First-principles data

## monoclinic Ti5CN4 (C2/m, No. 12)
PBEsol results
unit cell volume (20 atoms): 188.4 Å³

## monoclinic Sr4BrCl7 (Pm, No. 6)
HSE06 results
unit cell volume: 378.2 Å³
number of formula units Z: 1

## V3Ni4P4 (Pm)
r2SCAN results
unit cell volume: 136.0 Å³
number of formula units Z: 1

## LaAg2SnGe (I4mm)
r2SCAN+SOC results
unit cell volume (10 atoms): 227.6 Å³
volume per atom: 22.76 Å³

## orthorhombic Sn2CTe6 (C222, No. 21)
PBE results
unit cell volume: 806.8 Å³
number of atoms in the cell: 18

## orthorhombic Rb4CsI5 (Immm, No. 71)
PET-OMat-S+D3(BJ) (machine-learned potential) results
unit cell volume: 1015 Å³
number of formula units Z: 2
volume per atom: 50.75 Å³

## tetragonal Bi2O2Se (I4/mmm, No. 139)
PBE results
unit cell volume (Z = 2): 191.3 Å³
volume per atom: 19.13 Å³

## hexagonal Cd2ZnO3 (P-6m2, No. 187)
PBEsol results
unit cell volume (12 atoms): 167.9 Å³

## cubic La2Pd6Ge (Fm-3m, No. 225)
r2SCAN results
unit cell volume: 694.8 Å³
number of atoms in the cell: 36

## hexagonal Au3Sn (P-6m2, No. 187)
LDA results
unit cell volume: 73.20 Å³
number of formula units Z: 1

## LuScInF7 (Amm2)
r2SCAN results
unit cell volume: 306.4 Å³
number of atoms in the cell: 20

## alpha-Fe2O3 (R-3c, No. 167)
r2SCAN+U results
unit cell volume (hexagonal axes): 304.2 Å³
number of atoms in the cell: 30

## C15 HfV2
PBEsol results
unit cell volume (24 atoms): 375.8 Å³
volume per atom: 15.66 Å³

## Pd4Al3Ga3 (P2/c)
PET-OMAD-S (machine-learned potential) results
unit cell volume: 317.7 Å³
number of formula units Z: 2

## trigonal Ta2Si3C5 (P3m1, No. 156)
MACE-MPA-0 (machine-learned potential) results
unit cell volume: 119.0 Å³
number of atoms in the cell: 10

## Hf5N4 (R-3m)
r2SCAN results
unit cell volume (hexagonal axes): 344.2 Å³
number of formula units Z: 3

## RuTiO4 (Cmmm)
MACE-MPA-0 (machine-learned potential) results
unit cell volume (12 atoms): 131.2 Å³

## orthorhombic CoPt (Pmma, No. 51)
HSE06 results
unit cell volume: 56.83 Å³
number of formula units Z: 2
volume per atom: 14.21 Å³

## PbSnAs2 (R3m)
rev-vdW-DF2 results
unit cell volume (hexagonal axes, Z = 3): 423.0 Å³

## orthorhombic LaCu2AsP (Cmcm, No. 63)
MACE-MPA-0 (machine-learned potential) results
unit cell volume: 357.4 Å³
number of formula units Z: 4

## rock-salt PbTe
LAK results
unit cell volume (8 atoms): 299.8 Å³
volume per atom: 37.48 Å³

## trigonal Al5InSb6 (P31m, No. 157)
PBEsol results
unit cell volume (Z = 1): 359.5 Å³

## Rb2NaInF6 (I4/m)
PBEsol results
unit cell volume (Z = 2): 327.5 Å³

## monoclinic HfMoAs4 (Cm, No. 8)
r2SCAN results
unit cell volume (12 atoms): 220.2 Å³
volume per atom: 18.35 Å³